Simulation summary

According to r2SCAN with HSE06 band edges, the S self-interstitial in Mg5Se4S [Immm] has a trap level Et − Ev (+1/0) of 0.20 eV and a trap depth Ec − Et (+1/0) of 2.50 eV.
According to r2SCAN with HSE06 band edges, a Cr-on-Sn substitution in benitoite-type BaSnSi3O9 has a trap level Et − Ev (+2/+1) of 0.36 eV, a trap depth Ec − Et (+2/+1) of 5.44 eV, a trap level Et − Ev (+1/0) of 1.22 eV, a trap depth Ec − Et (+1/0) of 4.58 eV, a trap level Et − Ev (0/-1) of 2.62 eV and a trap depth Ec − Et (0/-1) of 3.18 eV.
At the DD-RSH-CAM level, a Sn-on-In substitution in delafossite copper indium oxide [R-3m] shows a trap level Et − Ev (+1/0) of 2.39 eV and a trap depth Ec − Et (+1/0) of 0.10 eV.
At the HSE06 level, As vacancy in ZnInGeAs3 [Cm] (site 2a at 0.51 0 0.23) (remark: further charges may be stable) shows a trap level Et − Ev (+1/0) of 0.30 eV and a trap depth Ec − Et (+1/0) of 0.00 eV.
At the r2SCAN with HSE06 band edges level, an Al-on-Zn substitution in Zn4Se3S [P-43m] shows a trap level Et − Ev (+1/0) of 2.56 eV and a trap depth Ec − Et (+1/0) of 0.02 eV.
According to HSE06, the complex formed by a vacancy on the O sublattice and a Ti-on-Ga substitution in beta-gallia [C2/m] has a trap level Et − Ev (+3/+1) of 2.58 eV, a trap depth Ec − Et (+3/+1) of 1.61 eV, a trap level Et − Ev (+1/0) of 3.32 eV and a trap depth Ec − Et (+1/0) of 0.86 eV.
According to r2SCAN with HSE06 band edges, a N-on-O substitution in monoclinic zinc tungsten oxide (Wyckoff site 4g, x = 0.24, y = 0.12, z = 0.6) (remark: further charges may be stable) has a trap level Et − Ev (+3/+2) of 1.11 eV and a trap depth Ec − Et (+3/+2) of 3.28 eV.
According to HSE06, the complex formed by a Mg-on-Al substitution and a Be-on-Al substitution in aluminium nitride has a trap level Et − Ev (+1/0) of 0.06 eV, a trap depth Ec − Et (+1/0) of 5.54 eV, a trap level Et − Ev (0/-1) of 0.76 eV, a trap depth Ec − Et (0/-1) of 4.84 eV, a trap level Et − Ev (-1/-2) of 1.65 eV and a trap depth Ec − Et (-1/-2) of 3.95 eV.
At the HSE06 level, O vacancy in cubic Y2O3 [Ia-3] shows a trap level Et − Ev (+2/+1) of 3.09 eV, a trap depth Ec − Et (+2/+1) of 2.56 eV, a trap level Et − Ev (+1/0) of 4.18 eV, a trap depth Ec − Et (+1/0) of 1.47 eV, a trap level Et − Ev (0/-1) of 5.37 eV and a trap depth Ec − Et (0/-1) of 0.28 eV.
According to HSE06, the Li self-interstitial in Li7TaO6 [R3] (remark: further charges may be stable) has a trap level Et − Ev (+1/0) of 5.39 eV and a trap depth Ec − Et (+1/0) of 0.71 eV.
According to HSE06, a H interstitial defect in pyrite-type GeN2 [Pa-3] has a trap level Et − Ev (+1/-1) of 1.48 eV and a trap depth Ec − Et (+1/-1) of 2.38 eV.
At the r2SCAN with HSE06 band edges level, O on the S site in Sm2Ti2O5S2 [I4/mmm] (remark: 4f levels left out) shows a trap level Et − Ev (+1/0) of 0.02 eV and a trap depth Ec − Et (+1/0) of 1.95 eV.
According to r2SCAN with HSE06 band edges, a Fe-on-Sb substitution in BaSbO2Cl [Cmcm] has a trap level Et − Ev (+1/0) of 0.37 eV, a trap depth Ec − Et (+1/0) of 3.61 eV, a trap level Et − Ev (0/-1) of 2.20 eV and a trap depth Ec − Et (0/-1) of 1.78 eV.
According to r2SCAN+rVV10 with HSE06 band edges, a vacancy on the Ga sublattice in BiIn2GaS6 [P21/m] (remark: further charges may be stable) has a trap level Et − Ev (+3/+1) of 0.89 eV, a trap depth Ec − Et (+3/+1) of 1.83 eV, a trap level Et − Ev (+1/-1) of 1.35 eV, a trap depth Ec − Et (+1/-1) of 1.36 eV, a trap level Et − Ev (-1/-3) of 1.58 eV and a trap depth Ec − Et (-1/-3) of 1.14 eV.
At the HSE06 level, a vacancy on the Ti sublattice in BaSr3Ti4O12 [P4/mmm] (site multiplicity 2, Wyckoff letter h, frac. coords 0.5 0.5 0.13) (remark: By its imaginary polar vibration the perfect crystal would distort at 0 K, and these numbers are for the undistorted form) shows a trap level Et − Ev (+2/+1) of 0.74 eV, a trap depth Ec − Et (+2/+1) of 2.54 eV, a trap level Et − Ev (+1/0) of 1.04 eV, a trap depth Ec − Et (+1/0) of 2.25 eV, a trap level Et − Ev (0/-4) of 1.28 eV and a trap depth Ec − Et (0/-4) of 2.01 eV.
According to HSE06, a Si-on-N substitution in scandium carbodiimide [R-3c] (remark: further charges may be stable) has a trap level Et − Ev (+3/+1) of 2.40 eV, a trap depth Ec − Et (+3/+1) of 2.27 eV, a trap level Et − Ev (+1/0) of 2.81 eV, a trap depth Ec − Et (+1/0) of 1.86 eV, a trap level Et − Ev (0/-1) of 3.07 eV and a trap depth Ec − Et (0/-1) of 1.60 eV.
At the HSE06 level, P on Se's site next to a vacancy of W in 2H-WSe2 [P63/mmc] (remark: P_Se–v_W can rearrange into a lower defect) shows a trap level Et − Ev (-1/-2) of 0.99 eV and a trap depth Ec − Et (-1/-2) of 0.46 eV.
At the r2SCAN+rVV10 with HSE06 band edges level, a F-on-Cl substitution in orthorhombic CsAgCl2 (multiplicity 4, Wyckoff letter c, fractional position 0, 0.72, 0.25) shows a trap level Et − Ev (+1/0) of 0.69 eV, a trap depth Ec − Et (+1/0) of 3.10 eV, a trap level Et − Ev (0/-2) of 3.01 eV and a trap depth Ec − Et (0/-2) of 0.78 eV.
According to r2SCAN with HSE06 band edges, a N-on-O substitution in BaPr2Sc2O7 [P42/mnm] (crystallographic position 8j, x/a = 0.31, y/b = 0.31, z/c = 0.29) (remark: further charges may be stable; 4f levels left out) has a trap level Et − Ev (0/-1) of 2.15 eV and a trap depth Ec − Et (0/-1) of 3.02 eV.
At the r2SCAN with HSE06 band edges level, a Cl-on-O substitution in calcium ethanedioate [Pmna] (site multiplicity 4, Wyckoff letter h, frac. coords 0 0.47 0.18) shows a trap level Et − Ev (+1/0) of 2.57 eV, a trap depth Ec − Et (+1/0) of 2.36 eV and a trap level Et − Ev (0/-1) of 4.77 eV.
At the HSE06 level, the complex formed by a Mg-on-Si substitution and a Mg-on-Si substitution in beta-trisilicon tetranitride (remark: the host may rearrange around Mg_Si–Mg_Si(+1); a lower state of Mg_Si–Mg_Si(+1) may be missing; the host may rearrange around Mg_Si–Mg_Si(0)) shows a trap level Et − Ev (+1/0) of 0.06 eV and a trap depth Ec − Et (+1/0) of 5.71 eV.
At the DD-RSH-CAM level, a Na interstitial defect in IGZO [R3m] shows a trap level Et − Ev (+1/0) of 4.44 eV and a trap depth Ec − Et (+1/0) of 0.03 eV.
According to HSE06, V on Cu's site in CuSi2P3 [Cc] has a trap level Et − Ev (+1/0) of 0.78 eV and a trap depth Ec − Et (+1/0) of 0.20 eV.
According to HSE06, Zn on Sc's site in KSc2F7 [Cmmm] (remark: further charges may be stable) has a trap level Et − Ev (0/-1) of 1.67 eV and a trap depth Ec − Et (0/-1) of 6.67 eV.